Simulation summary

| crystal | space group | method | mass density [g cm⁻³] | total DOS at the Fermi energy [per eV per atom] |
|---|---|---|---|---|
| TmBe2Ge2 | I4/mmm, No. 139 | r²SCAN | 7.18 | 0.298 |